{"formula": "ordered Cs0.5Rb0.5Au", "sg": "Amm2", "xc": "r2SCAN meta-GGA", "remark": "doubtful", "CBM effective mass [mₑ]": 0.25}
{"formula": "Mn2Nb3O12V", "sg": "Pc", "xc": "r2SCAN+U", "local magnetic moment on V [μ_B]": 0.19}
{"formula": "tetragonal Zr3GeO8 (101) covered by CdSb-type ZnAs (001)", "xc": "r2SCAN+rVV10", "W_sep [J m⁻²]": 0.92, "shortest interatomic distance across the interface [angstrom]": 1.95, "interfacial dipole shift [eV]": 1.01}
{"formula": "BLaO5Si", "sg": "P3_1", "case": "Si monovacancy", "xc": "r2SCAN with HSE06 band edges", "(+2/0) transition level above the valence band [eV]": 1.24, "(+2/0) transition level below the conduction band [eV]": 5.94, "(0/-1) acceptor level above the valence band [eV]": 2.28, "(0/-1) acceptor level below the conduction band [eV]": 4.89}
{"formula": "Be2MgTe3", "sg": "Cc", "xc": "r2SCAN+rVV10", "out-of-plane hole effective mass (⊥ ab) [mₑ]": 0.28, "hole effective mass along [100] [mₑ]": 1.0, "effective hole mass parallel to b [mₑ]": 1.1}
{"formula": "Li3Sr2C6O6N6F", "sg": "P63/m", "xc": "r2SCAN meta-GGA", "rms vibrational amplitude of lithium in the c direction at 298 K [angstrom]": 0.131, "rms displacement of Li perpendicular to c at 298 K [angstrom]": 0.118, "rms vibrational amplitude of strontium in the c direction at 298 K [angstrom]": 0.094, "rms displacement of Sr perpendicular to c at 298 K [angstrom]": 0.097, "rms vibrational amplitude of carbon in the c direction at 298 K [angstrom]": 0.092, "rms displacement of C perpendicular to c at 298 K [angstrom]": 0.080}
{"formula": "O2Rb", "sg": "Immm", "xc": "r2SCAN meta-GGA", "mass per unit volume [g/cm³]": 3.31, "decomposition energy (negative if stable) [meV/atom]": -70, "E_coh per atom [eV/atom]": 3.08, "experiment": "O2Rb (I4/mmm): density = 3.06 g/cm³"}
{"formula": "Ni2O16P4Sr2Zn", "sg": "P1", "xc": "r2SCAN+U", "bulk-to-shear modulus ratio": 2.03, "longitudinal sound velocity [km/s]": 5.46, "transverse acoustic velocity [km/s]": 2.98, "v_m [km/s]": 3.32, "Debye temperature (Θ_D) [K]": 431, "κ_ph,min [W/m·K]": 1.2}
{"formula": "NaVO2(IO3)2·H2O", "sg": "P2_1", "xc": "HSE06 hybrid DFT", "calculated band gap of the monolayer [eV]": 4.64}
{"formula": "Cu2HgS3SnTe", "sg": "Cm", "case": "n-type carriers", "xc": "HSE06+SOC", "max. power factor/τ (Seebeck magnitude ≥ 100 μV/K, T = 300 K) [×10¹⁰ W/(m K² s)]": 1.2, "max. power factor/τ (Seebeck magnitude ≥ 100 μV/K, T = 600 K) [×10¹⁰ W/(m K² s)]": 4.1, "max. power factor/τ (Seebeck magnitude ≥ 100 μV/K, T = 900 K) [×10¹⁰ W/(m K² s)]": 13}
{"formula": "Bi2SnZn", "sg": "I-42d", "case": "uniaxial [001] strain of +1.5%, laterally clamped", "xc": "GGA-PBEsol", "frequency of the lowest Γ-point optical mode (negative values denote imaginary frequencies) [cm^-1]": 27.52}
{"formula": "Al5Au3Sc2", "sg": "Cmc2_1", "xc": "r2SCAN meta-GGA", "orbital-resolved DOS at E_F for Sc 3d (eV⁻¹ per Sc atom)": 0.57, "orbital-resolved DOS at E_F for Au 5d (eV⁻¹ per Au atom)": 0.047, "orbital-resolved DOS at E_F for Al 3p (eV⁻¹ per Al atom)": 0.20}
{"formula": "Mn3Co4Sb", "sg": "I4/mmm", "xc": "r2SCAN+SOC", "Co orbital moment for magnetization along the a axis [μ_B]": 0.027}
{"formula": "HfSeH2", "sg": "R-3m", "case": "-3% biaxial strain in the (0001) plane", "xc": "HSE06+D3", "unit cell dimension a [angstrom]": 3.352, "unit-cell edge length c [angstrom]": 29.66, "mass per unit volume [g/cm³]": 8.957, "nearest-neighbor distance averaged over all atoms [angstrom]": 2.146, "minimum distance from Se to its nearest neighbors [angstrom]": 2.611, "longest center-to-vertex distance in the Se coordination polyhedron [angstrom]": 2.824}
{"formula": "O7SeTe2", "sg": "Pmn2_1", "xc": "r2SCAN meta-GGA", "refractive index for light polarized along the a axis": 1.986, "index of refraction for b-polarized light": 2.011, "n_c": 2.009}
{"formula": "AlFeGa", "sg": "I4mm", "xc": "r2SCAN meta-GGA", "remark": "With all its spins parallel, the crystal lies 140 meV per spin above this order in r2SCAN, which is far less than in the model. So its spins don't follow the model, and none of these values can be relied on", "Curie–Weiss temperature [K]": -1850}
{"formula": "Sr3Fe2N4", "sg": "Pnna", "xc": "r2SCAN meta-GGA", "MFA critical temperature T_c [K]": 2030, "Curie–Weiss temperature [K]": -2280}
{"formula": "Al2Pt5Y", "sg": "I4/mmm", "xc": "r2SCAN meta-GGA", "N(E_F) including spin-orbit coupling [per eV per atom]": 0.20, "cohesive energy with SOC [eV/atom]": 5.72}
{"formula": "cubic perovskite BaO3Zr (210)", "case": "top layer a half-occupied layer of BaO, then ZrO2", "xc": "r2SCAN meta-GGA", "Ba surface-atom displacement along the outward normal, referenced to the slab center [angstrom]": -0.28, "O surface-atom displacement along the outward normal, referenced to the slab center [angstrom]": -0.23}
{"formula": "Li3TlTiS4", "sg": "P-43m", "xc": "r2SCAN+rVV10", "main component V_zz of the EFG tensor at Li [×10²¹ V/m²]": -0.063, "quadrupole asymmetry parameter for lithium": 0.00, "size of the Li NMR quadrupolar coupling C_Q [MHz]": 0.061, "highest NQR transition frequency for Li [MHz]": 0.030, "main component V_zz of the EFG tensor at Tl [×10²¹ V/m²]": 0.00, "main component V_zz of the EFG tensor at Ti [×10²¹ V/m²]": 0.00}
{"formula": "CdGeN2", "sg": "Pna21", "xc": "r2SCAN+rVV10", "K_0 [GPa]": 167}
{"formula": "ordered Ge0.5Si0.5", "sg": "Pmma", "case": "T = 600 K", "xc": "r2SCAN meta-GGA", "lattice thermal conductivity along the a axis within a single 100 nm grain [W/m·K]": 17, "lattice contribution to the thermal conductivity along b within one grain of size 100 nm [W/m·K]": 12, "lattice thermal conductivity along the c axis within a single 100 nm grain [W/m·K]": 9.8}
{"formula": "GeMgO6Te", "sg": "P-31c", "case": "Ge antisite on the Mg site, assuming phase equilibrium with the bulk decomposition products", "xc": "r2SCAN with HSE06 band edges", "remark": "further charges may be stable", "E_f(q = +2, E_F = E_VBM) [eV]": -2.61, "E_f(q = +1, E_F = E_VBM) [eV]": 0.56, "E_f(q = 0, E_F = E_VBM) [eV]": 3.55}
{"formula": "MgSc3Zn4", "sg": "I4/mmm", "xc": "r2SCAN meta-GGA", "critical temperature for superconductivity with Coulomb parameter μ* = 0.10 [K]": 0.00, "critical temperature for superconductivity with Coulomb parameter μ* = 0.16 [K]": 0.00}
{"formula": "Cl6OsTl2", "sg": "C2/m", "xc": "r2SCAN+rVV10", "energy above the convex hull [meV/atom]": 27, "E_coh per atom [eV/atom]": 3.33, "mass per unit volume [g/cm³]": 5.92, "formation energy per atom including spin-orbit coupling [eV/atom]": -0.944}
{"formula": "Hf3Al2", "sg": "P42/mnm", "xc": "r2SCAN meta-GGA", "wavelength at the reflectance minimum [nm]": 450, "reflectance at the dip [%]": 40}
{"formula": "Rh4Ni", "sg": "Immm", "xc": "PBEsol+DMFT", "largest screened d-shell local moment in the paramagnetic phase [μ_B]": 0.239, "largest instantaneous d-shell magnetic moment [μ_B]": 1.317, "quasiparticle mass enhancement": 1.384}
{"formula": "C16H20MnN2O18", "sg": "P-1", "xc": "r2SCAN+U+rVV10", "main component V_zz of the EFG tensor at N [×10²¹ V/m²]": -2.44, "quadrupole asymmetry parameter for nitrogen": 0.17, "size of the N NMR quadrupolar coupling C_Q [MHz]": 1.20, "highest NQR transition frequency for N [MHz]": 0.956, "main component V_zz of the EFG tensor at Mn [×10²¹ V/m²]": 1.20, "quadrupole asymmetry parameter for manganese": 0.71}
{"formula": "As2CoMg2Ni", "sg": "Ibam", "xc": "r2SCAN meta-GGA", "orbital-resolved DOS at E_F for Co 3d (eV⁻¹ per Co atom)": 1.00, "orbital-resolved DOS at E_F for Ni 3d (eV⁻¹ per Ni atom)": 0.76, "orbital-resolved DOS at E_F for As 4s (eV⁻¹ per As atom)": 0.015, "orbital-resolved DOS at E_F for As 4p (eV⁻¹ per As atom)": 0.36}
{"formula": "Bi5NaO8", "sg": "P-1", "xc": "r2SCAN meta-GGA", "remark": "no self-trapped carrier was found", "electron self-trapping energy [eV]": 0.00}
{"formula": "KAs4O6Cl", "sg": "P6/mmm", "xc": "r2SCAN+rVV10", "C11 [GPa]": 167, "C12 [GPa]": 65.4, "C13 [GPa]": 10.2, "C33 [GPa]": 45.5, "C44 [GPa]": 2.8}
{"formula": "C5H5ClN2", "sg": "P2_1/c", "xc": "r2SCAN+rVV10 shifted to the HSE06 gap", "refractive index n (λ → ∞)": 1.80, "optical permittivity ε_opt": 3.26, "index of refraction n for 589 nm light": 1.86, "birefringence Δn at long wavelengths": 0.284, "Δn(589 nm)": 0.329, "Abbe number (ν_d)": 18}